Within HSE06 with spin–orbit coupling, CB electrons in GaScO3 (R-3) is found to have a thermoelectric power at 900 K and a carrier density of 1e+18 cm⁻³ of -853 μV/K, a thermoelectric power at 900 K and a carrier density of 1e+19 cm⁻³ of -655 μV/K, a thermoelectric power at 900 K and a carrier density of 1e+20 cm⁻³ of -457 μV/K and a thermoelectric power at 900 K and a carrier density of 1e+21 cm⁻³ of -258 μV/K.
Within r2SCAN meta-GGA, strontium selenite (P1) is found to have a hole effective mass mh* at 7° to the [110] axis of 22 mₑ.
Within r2SCAN+D3(BJ), ScMg2As2 (P-3m1) (-2% biaxial strain in the (10-10) plane) is found to have a c-axis lattice parameter of 6.478 angstrom, a density of 4.065 g cm⁻³, an average nearest-neighbor distance ⟨dNN⟩ of 2.610 angstrom, a minimum first-shell distance around Mg of 2.553 angstrom, a distance from magnesium to the furthest atom in its first coordination sphere of 2.678 angstrom and a strain component in the direction normal to (10-10) of 1.694 %.
Within r2SCAN+rVV10, Bi2La4AsP (P2/m) is found to have a principal EFG component Vzz at the As site of -0.84 ×10²¹ V/m², an arsenic electric field gradient (EFG) asymmetry parameter of 0.33, an As NQCC (absolute value) of 6.35 MHz, a highest NQR transition frequency for As of 3.23 MHz, a principal EFG component Vzz at the P site of -0.38 ×10²¹ V/m² and a phosphorus electric field gradient (EFG) asymmetry parameter of 0.21.